Q: What does r2SCAN+rVV10 give for P63/mmc Mg(0001) on P-3m1 Ni2In3(01-11)?
A: The work of separation (WoS) is 1.58 J/m², the shortest nearest-neighbor distance across the interface is 2.51 Å and the work function difference (Mg minus Ni2In3) is -0.400 eV.

Task: estimate the r2SCAN+rVV10 result for Im-3m Nb(110) on I23 Bi12GeO20(110) (remark: this method failed a lab check: work of separation).
Answer: work of separation (WoS) 3.88 J/m²

Task: estimate the r2SCAN+rVV10 result for a β-W(100)/Ni(100) stack.
Answer: work of separation (WoS) 6.09 J/m², shortest nearest-neighbor distance across the interface 2.39 Å and work function difference (W minus Ni) 0.199 eV

Q: What does r2SCAN+rVV10 give for a Sn(110)/hexagonal GaN(10-10) stack (remark: this method failed a lab check: work of separation)?
A: The work of separation (WoS) is 1.42 J/m².

Q: What does r2SCAN+rVV10 give for the In(101)/C(001) (diamond structure) interface (remark: this method failed its lab check)?
A: The interfacial cleavage energy is 1.87 J/m², the work of adhesion (capped at twice the metal surface energy) is 1.03 J/m² and the angle of contact is 0 deg.
In the lab, In on C (graphite) shows a work of adhesion of 0.105 J/m² (liquid metal, contact angle).

Q: What does r2SCAN+rVV10 give for P63/mmc MoS2(0001) on I4/mmm CaO2(001)?
A: The work of separation (WoS) is 0.357 J/m², the shortest nearest-neighbor distance across the interface is 2.96 Å and the interface dipole potential is 0.265 eV.

Task: estimate the r2SCAN+rVV10 result for a Re(0001)/Cu6Sn5(100) stack.
Answer: work of separation (WoS) 2.95 J/m², shortest nearest-neighbor distance across the interface 2.54 Å and work function difference (Re minus Cu6Sn5) 0.56 eV

Q: What does r2SCAN+rVV10 give for an AlB2(10-12)/ZnRh2O4(100) stack, coincidence cell 2 (remark: this method failed a lab check: work of separation)?
A: The work of separation (WoS) is 5.75 J/m².

Task: estimate the r2SCAN+rVV10 result for P63/mmc Co(10-11) on Pna21 ZnCl2(100) (remark: this method failed a lab check: work of separation).
Answer: work of separation (WoS) 1.08 J/m²

Q: What does r2SCAN+rVV10 give for an InBr(010)/cubic PbTiO3(100) stack?
A: The work of separation (WoS) is 0.517 J/m², the shortest nearest-neighbor distance across the interface is 2.58 Å and the interface dipole potential is -0.106 eV.

Task: estimate the r2SCAN+rVV10 result for R-3m Sr3V2O8(0001) on R-3m Ba3V2O8(0001).
Answer: work of separation (WoS) 1.55 J/m², shortest nearest-neighbor distance across the interface 2.65 Å and interface dipole potential 0.254 eV

Q: What does r2SCAN+rVV10 give for an AlF3(01-12)/FeAs2(010) stack?
A: The work of separation (WoS) is 0.842 J/m², the shortest nearest-neighbor distance across the interface is 2.10 Å and the interface dipole potential is 1.65 eV.

Q: What does r2SCAN+rVV10 give for a Xe(111)/Na2Se(111) stack?
A: The work of separation (WoS) is 0.133 J/m², the shortest nearest-neighbor distance across the interface is 3.34 Å and the interface dipole potential is -0.178 eV.

Q: What does r2SCAN+rVV10 give for a SiO2(001) (I-42d)/InGaSb2(100) [zincblende (110)] stack?
A: The work of separation (WoS) is 0.45 J/m², the shortest nearest-neighbor distance across the interface is 1.81 Å and the interface dipole potential is 0.68 eV.

Q: What does r2SCAN+rVV10 give for a TaC(100)/Ti3AlC2(0001) stack, coincidence cell 2?
A: The work of separation (WoS) is 3.82 J/m², the shortest nearest-neighbor distance across the interface is 2.26 Å and the work function difference (TaC minus Ti3AlC2) is -1.14 eV.

Task: estimate the r2SCAN+rVV10 result for a Ba3V2O8(0001)/trigonal La2O3(0001) stack.
Answer: work of separation (WoS) 0.66 J/m², shortest nearest-neighbor distance across the interface 2.51 Å and interface dipole potential -1.74 eV